Formula  Symmetry  System  Theory  Remark  Result
Sr2PbO3 (strontium lead oxide)  P-3m1  -  r²SCAN  -  net magnetization 0.00 μB/atom
LiCaP (lithium calcium phosphide)  P6_3/mmc  -  r2SCAN+rVV10  -  computed smallest direct gap 1.90 eV
2H-SiC  -  (10-10)-plane biaxial strain: -1%  GFN1-xTB (tight binding)  -  E_strain 3.320 meV/atom; average in-plane normal stress (+ tensile, − compressive) -4.746 GPa
Sr2GaGeN  P21/m  -  r²SCAN  -  volumetric mass density 4.72 g/cm^3; decomposition energy ΔEd (compound minus competing phases) -57 meV/atom; cohesion energy 3.83 eV per atom
Cu3Au-type ScPt3  -  -  r²SCAN  -  softest optical mode frequency at q = 0 (negative if unstable) 121.1 cm⁻¹; electron-phonon interaction constant lambda 0.334; electronic mean free path at room temperature 8.669 nm
NaCaNbS4 (sodium calcium niobium sulfide)  Pnma  -  r²SCAN  -  ΔHf -1.54 eV per atom
Li3Ge2Cl7  P1  -  PBEsol  without LO-TO splitting  maximum zone-center phonon frequency (no LO-TO splitting) 377 cm⁻¹
ordered Sn0.5Si0.5O2  I4_1/a  -  r²SCAN  -  volumetric mass density 5.99 g/cm^3; decomposition energy ΔEd (compound minus competing phases) 183 meV/atom; cohesion energy 5.48 eV per atom